| formula | space group | case | theory | result | measured |
|---|---|---|---|---|---|
| Y2MgInN | P4/mmm | - | DFT (r2SCAN) | states at the Fermi level 0.065 per eV per atom | - |
| O6Sb2W | Aea2, #41 | - | DFT (r2SCAN) | energy above hull 23 meV/atom; cohesive energy 5.15 eV/atom; density 6.77 g/cm³; formation energy with spin-orbit coupling -1.794 eV/atom | O6Sb2W (tungstibite, P21212): density = 6.9 g/cm³ (single crystal) |
| GdRuSi | P4/nmm, #129 | - | DFT (r2SCAN) | mean Bader basin volume (Gd) 20.3 Å³; mean Bader basin volume (Ru) 18.6 Å³; mean Bader basin volume (Si) 19.9 Å³ | - |
| BaO6SrTi2 | P4/mmm, #123 | electrons in the conduction band | r2SCAN with spin–orbit coupling | Seebeck coefficient at 300 K (doping 1e+18 per cm³) -611 μV/K; Seebeck coefficient at 300 K (doping 1e+19 per cm³) -414 μV/K; Seebeck coefficient at 300 K (doping 1e+20 per cm³) -226 μV/K; Seebeck coefficient at 300 K (doping 1e+21 per cm³) -83 μV/K | - |
| CaIrS6Sr2 | P21/c, #14 | - | r2SCAN+rVV10 | calculated band gap 0.00 eV | - |
| MgN2Sn | I-42d, #122 | at 600 K | DFT (r2SCAN) | cubic forces at classical thermal displacements percent of harmonic 23; four phonon percent of heat carrying phonons scattering 6; tunnelling percent of conductivity 1 | - |
| LaSr | P-6m2, #187 | - | DFT (PBEsol) | lowest optical phonon at the zone centre (negative if imaginary) 54.52 cm⁻¹ | - |
| (0001)-oriented CuInY surface | P-62m, #189 | top layer Cu2In3, then Y3Cu | DFT (r2SCAN) | work function 4.33 eV | - |